Ba3GeS3O2 (Cmm2) / PBEsol+D3 / unit cell volume: 455.7 Å³ / number of formula units Z: 2
TiNi3 (P6_3/mmc, No. 194) / PBEsol / unit-cell volume: 90.04 Å³ / number of atoms in the cell: 8 / volume per atom: 11.25 Å³
R-12 (Fdd2, No. 43) / HSE06+D3(BJ) / conventional cell volume (Z = 8): 823.1 Å³ / volume per atom: 20.58 Å³
TiMoNiAl (F-43m, No. 216) / r²SCAN / conventional cell volume: 223.4 Å³ / number of formula units Z: 4